DFT results

Within DFT (r2SCAN), Heusler ErPd2Sn is found to have a real part of the relative permittivity at 633 nm of -6.6 and an ε″(633 nm) of 14. Within DFT (r2SCAN), YSc3Mg4 (P4/mmm) is found to have a real part of the relative permittivity at 633 nm of -3.5 and an ε″(633 nm) of 17. Within DFT (r2SCAN), MnNb2Ta (P4/mmm, No. 123) is found to have a real part of the relative permittivity at 633 nm of -6.5 and an ε″(633 nm) of 22. PtSiY2 (Amm2, No. 38) was studied in DFT (r2SCAN), where its real part of the relative permittivity at 633 nm equals -0.06 and its ε″(633 nm) equals 21. Within DFT (r2SCAN), LaPd5Sn2 (Immm, No. 71) is found to have a real part of the relative permittivity at 633 nm of 0.87 and an ε″(633 nm) of 15. Co2Ti3W (P4/mmm, No. 123) was studied in DFT (r2SCAN), where its real part of the relative permittivity at 633 nm equals 5.4 and its ε″(633 nm) equals 22. Within DFT (r2SCAN), Ti3Nb2Mo3 (Immm) is found to have a real part of the relative permittivity at 633 nm of -3.6 and an ε″(633 nm) of 27. CaCu5-type Co5Th was studied in DFT (r2SCAN), where its real part of the relative permittivity at 633 nm equals -3.4 and its ε″(633 nm) equals 30. Ir4LaSc5 (P4/mmm, No. 123) was studied in DFT (r2SCAN), where its real part of the relative permittivity at 633 nm equals -7.8 and its ε″(633 nm) equals 16. Within DFT (r2SCAN), Ga4HoNi (Cmcm, No. 63) is found to have a real part of the relative permittivity at 633 nm of -3.2 and an ε″(633 nm) of 28. InLaMg (Imma, No. 74) was studied in DFT (r2SCAN), where its real part of the relative permittivity at 633 nm equals -9.9 and its ε″(633 nm) equals 23. Within DFT (r2SCAN), AlMg3 (I4/mmm, No. 139) is found to have a real part of the relative permittivity at 633 nm of -33 and an ε″(633 nm) of 16. Within DFT (r2SCAN), Co2CuSc4Zn (R-3m, No. 166) is found to have a real part of the relative permittivity at 633 nm of -0.80 and an ε″(633 nm) of 18. Ir2La2NiScSn3 (Amm2, No. 38) was studied in DFT (r2SCAN), where its real part of the relative permittivity at 633 nm equals 4.4 and its ε″(633 nm) equals 23. Rh2PtCu (R3m) was studied in DFT (r2SCAN), where its real part of the relative permittivity at 633 nm equals -22 and its ε″(633 nm) equals 23. Within DFT (r2SCAN), YRh3SiB (P-6m2) is found to have a real part of the relative permittivity at 633 nm of -0.72 and an ε″(633 nm) of 16. CoFe3Sc2 (P63/mmc, No. 194) was studied in DFT (r2SCAN), where its real part of the relative permittivity at 633 nm equals -5.1 and its ε″(633 nm) equals 19. BaMgAl (I4/mmm) was studied in DFT (r2SCAN), where its real part of the relative permittivity at 633 nm equals -4.1 and its ε″(633 nm) equals 21. Within DFT (r2SCAN), AsBa2Pd3 (Pmm2, No. 25) is found to have a real part of the relative permittivity at 633 nm of 4.1 and an ε″(633 nm) of 11. InMg5Pt (P4/mmm, No. 123) was studied in DFT (r2SCAN), where its real part of the relative permittivity at 633 nm equals -11 and its ε″(633 nm) equals 21. Within DFT (r2SCAN), CuPdSe (C2/m, No. 12) is found to have a real part of the relative permittivity at 633 nm of 0.99 and an ε″(633 nm) of 12. Within DFT (r2SCAN), Al2Pd9Sr (I41/amd, No. 141) is found to have a real part of the relative permittivity at 633 nm of -1.6 and an ε″(633 nm) of 19. Within DFT (r2SCAN), AlAuMoTi (Pmmm, No. 47) is found to have a real part of the relative permittivity at 633 nm of -0.13 and an ε″(633 nm) of 18. Within DFT (r2SCAN), InNY2 (P63/mmc, No. 194) is found to have a real part of the relative permittivity at 633 nm of 2.3 and an ε″(633 nm) of 12.